First-principles data

compound; space group; method; result
TaSe2; Pa-3; PBE+D3(BJ); conventional cell volume (Z = 4) 253.3 Å³
ordered CdS0.5Se0.5; P3m1; DFT-PBE; conventional cell volume (8 atoms) 223.3 Å³
AlTiTaO6; P42nm; DFT-r2SCAN; "conventional cell volume 185.6 Å³; number of formula units Z 2"
MnPd2F6; Pbca; r²SCAN+U; "conventional cell volume 445.7 Å³; number of formula units Z 4"
Ba2Ni2Ga; R-3m; vdW-DF-cx; "conventional cell volume (hexagonal axes) 424.5 Å³; number of formula units Z 3"
Sn; Fm-3m; PET-OMat-S (machine-learned potential); conventional cell volume (4 atoms) 112.0 Å³
Li2Sn2O5; Ccc2; DFT-PBEsol; conventional cell volume (36 atoms) 543.6 Å³
PdPt6Sn; P4/mmm; DFT-r2SCAN; "conventional cell volume 125.7 Å³; number of formula units Z 1"
Zr2Ir; I4/mcm; r²SCAN+rVV10; "conventional cell volume 241.8 Å³; number of atoms in the cell 12; volume per atom 20.15 Å³"
InCl; Fm-3m; DFT (LDA); "conventional cell volume (8 atoms) 234.0 Å³; volume per atom 29.25 Å³"
BaPd4As3; P4/mmm; DFT-r2SCAN; "conventional cell volume 164.0 Å³; number of atoms in the cell 8; volume per atom 20.50 Å³"
W3TiS2Se6; Pm; PBE+D3(BJ); "conventional cell volume 234.0 Å³; number of atoms in the cell 12"